Q: What does rev-vdW-DF2 give for Sc2Te5S [Cm, #8]?
A: The cell volume (32 atoms) is 862.2 Å³ and the volume per atom is 26.94 Å³.

Q: What does DFT (PBEsol) give for hafnium(IV) selenide [Pca2_1, #29]?
A: The unit-cell volume is 265.9 Å³ and the number of atoms in the cell is 12.

Task: estimate the DFT (PBE) result for KAuSe [Cmcm, #63].
Answer: unit cell volume (12 atoms) 389.8 Å³ and volume per atom 32.48 Å³

Task: estimate the PBE+D3(BJ) result for SnSSe [P3m1, #156].
Answer: cell volume 273.8 Å³, number of formula units Z 4 and volume per atom 22.81 Å³

Q: What does r2SCAN+rVV10 give for Pb12Bi2Se15 [R-3m, #166]?
A: The conventional cell volume (hexagonal axes, Z = 3) is 2517 Å³.

Task: estimate the HSE06 hybrid DFT result for CaRu2H6 [Pnma].
Answer: unit cell volume 292.7 Å³ and number of atoms in the cell 36

Task: estimate the r2SCAN meta-GGA result for Cu10AlPt [P-62m, #189].
Answer: conventional cell volume 144.9 Å³ and number of atoms in the cell 12

Task: estimate the HSE06 hybrid DFT result for TaRuFeZn [F-43m, #216] (remark: doubtful).
Answer: volume of the unit cell 230.6 Å³ and number of formula units Z 4

Q: What does r2SCAN meta-GGA give for AlPt5P [P4/mmm]?
A: The unit cell volume is 104.8 Å³, the number of formula units Z is 1 and the volume per atom is 14.97 Å³.

Q: What does DFT (PBEsol) give for Au3Cu3Sn2 [P-6m2, #187]?
A: The unit cell volume (Z = 1) is 133.0 Å³.

Task: estimate the DFT (PBE) result for MnGa [Pm-3m, #221].
Answer: cell volume V 25.87 Å³, number of formula units Z 1 and volume per atom 12.94 Å³

Q: What does r2SCAN+rVV10 give for mercury(II) selenide [Pa-3, #205]?
A: The cell volume V is 416.2 Å³, the number of formula units Z is 8 and the volume per atom is 26.01 Å³.